Calculated properties

r²SCAN run on Sc₆Ti₇Ni₁₆ (Fm3̄m, No. 225) finished: electronic DOS at the Fermi energy = 0.35 per eV per atom
HSE06 run on O-W glass (25 at.% W, balance O), cobalt substitutional on tungsten (remark: this method missed its lab check; a learned potential made the glass) finished: 1σ site-to-site variation in the vertical trap level above E_V, charge state change 0 to -1 = 0.39 eV, 1σ site-to-site variation in the vertical trap level above E_V, charge state change -1 to 0 = 0.61 eV, 1σ site-to-site variation in the vertical trap level above E_V, charge state change -3 to -2 = 0.59 eV, 1σ site-to-site variation in the vertical trap level above E_V, charge state change -3 to -4 = 0.07 eV, 1σ site-to-site variation in the vertical trap level above E_V, charge state change -4 to -3 = 0.30 eV
r²SCAN run on AgMgRuF₆ (P3̄1c, No. 163) finished: mean on-site force constant Φ_ii of Ag = 56 N/m, mean on-site force constant Φ_ii of Mg = 176 N/m, mean on-site force constant Φ_ii of Ru = 538 N/m, mean on-site force constant Φ_ii of F = 118 N/m
r²SCAN+rVV10 shifted to the HSE06 gap run on CsCuCl₆ (P1̄, No. 2) finished: calculated absorption onset relative to the band gap = 0.21 eV, energy at which direct absorption first reaches 10 per micrometre = 2.00 eV, ideal solar cell efficiency for a 0.5 μm thick absorber with direct absorption only = 17.8 %
r²SCAN+rVV10 run on CsGdZnTe₃ (Cmcm, No. 63), calculated at 300 K finished: median mean free path (MFP) of heat-conducting phonons = 14 nm, κ-weighted median phonon speed = 1.3 km/s, median heat-carrier lifetime = 11 ps
r²SCAN+U run on Ba₃Cr₂ZrO₉ (C2, No. 5) finished: 5p orbital population per Ba atom (occupied states) = 5.9, occupied Ba 5p band center relative to the valence band maximum = -10.52 eV, 3d orbital population per Cr atom (occupied states) = 4.0, occupied Cr 3d band center relative to the valence band maximum = -3.07 eV, 4d orbital population per Zr atom (occupied states) = 1.9, occupied Zr 4d band center relative to the valence band maximum = -3.39 eV
r²SCAN+rVV10 run on Bi₂MgTe₄ (R3̄m, No. 166), calculated at 300 K finished: lattice thermal conductivity = 1.4 W/(m·K), lattice thermal conductivity κ_l in the absence of isotopic disorder = 1.5 W/(m·K), lattice thermal conductivity κ_L for 100 nm grains = 1.1 W/(m·K), phonon thermal diffusivity = 1.2 mm²/s, constant-volume heat capacity = 1.24 MJ/(m³ K), heat-capacity-weighted anharmonic linewidth-to-frequency ratio in percent = 3.7
r²SCAN+rVV10 run on CaYRh (I4mm) finished: rigidity modulus = 21.0 GPa, Young's modulus (Y) = 55.0 GPa, Poisson's ratio = 0.31, density ρ = 5.00 g/cm3, bulk modulus = 47.6 GPa, Ranganathan–Ostoja-Starzewski anisotropy index = 0.45
r²SCAN run on Ti6In2P (P-62m) finished: logarithmic derivative of the magnetic moment with respect to volume = 2.42, bulk modulus = 113 GPa
r²SCAN run on TiNi₂Si₂ (I4/mmm, No. 139) (remark: without LO-TO splitting) finished: maximum zone-center phonon frequency (no LO-TO splitting) = 554 cm^-1
HISS run on TiMnTe₄ (P3̄m1, No. 164) finished: maximum spin magnetic moment on a single atom = 4.125 Bohr magnetons
r²SCAN+rVV10 run on amorphous Ge26Sn5Se69 (remark: a learned potential made the glass; this method failed its lab check; its conductivities tend to be low) finished: vibrational thermal conductivity at 600 K in the Allen–Feldman model = 0.149 W/(m·K)
r²SCAN+rVV10 with the gap of HSE06, with independent particles run on ordered Hf₀.₅Zr₀.₅S₃ (Pm, No. 6) finished: maximum principal long-wavelength index of refraction = 2.80, oscillator energy in the single-oscillator model of refractive index dispersion = 5.7 eV
r²SCAN+rVV10 run on Ta₀.₆₉Al₀.₂₆Ga₀.₀₅O₂.₁₉ glass (remark: a learned potential made the glass) finished: density ρ = 6.595 g/cm3, Young's modulus (Y) = 98.465 GPa, mean cationic coordination number ⟨CN⟩ = 5.224, mean bond length ⟨d⟩ = 1.919 Å, E_form = -3.013 eV per atom
isotropic Eliashberg theory in r²SCAN run on AuCu3-type YIn₃ finished: T_c from the isotropic Eliashberg equations using r2SCAN with any SOC correction applied = 1.0 K
r²SCAN run on Mn₂CuZn₉ (P1̄, No. 2) finished: net magnetization = 0.0 Bohr magnetons per atom